According to r2SCAN+rVV10, Cs2ZnPdF6 (space group Fm-3m, No. 225) has a net moment of 0.00 μB/formula unit.
At the DFT (r2SCAN) level, dicobalt boride (Co2B) (space group P63/mmc, No. 194) (remark: another spin order may be lower) shows a net moment of 2.48 μB/formula unit.
At the DFT (r2SCAN) level, GdScO2 (space group R-3m, No. 166) shows a net moment of 0.00 μB/formula unit.
According to DFT (r2SCAN), SrLaN2 (space group C2/m) has a net moment of 0.00 μB/formula unit.
At the DFT (r2SCAN) level, CoBeSi2P4 (space group I-4, No. 82) shows a net moment of 3.00 μB/formula unit.
According to DFT (r2SCAN), Sc5Hf5Co2Ni7 (space group P1, No. 1) has a net moment of 1.26 μB/formula unit.
According to WC, Rh2Co3 (space group I4/mmm, No. 139) has a net moment of 5.18 μB/formula unit.
According to DFT (r2SCAN), Y3Cu11 (space group Immm) has a net moment of 0.00 μB/formula unit.